[PBEsol] Hg4MgS5 in R3m (remark: doubtful): directionally averaged lattice thermal conductivity κL at 300 K = 1.727 W m-1 K-1, c-axis lattice thermal conductivity at 300 K = 0.792 W m-1 K-1, lattice thermal conductivity (κxx + κyy + κzz)/3 at 300 K with one isotope per element = 1.747 W m-1 K-1
[r2SCAN] GeSn in P-6m2 (remark: doubtful): directionally averaged lattice thermal conductivity κL at 300 K = 8.262 W m-1 K-1, κph(300 K) perpendicular to the c axis = 9.720 W m-1 K-1, c-axis lattice thermal conductivity at 300 K = 5.346 W m-1 K-1, lattice thermal conductivity (κxx + κyy + κzz)/3 at 300 K with one isotope per element = 8.718 W m-1 K-1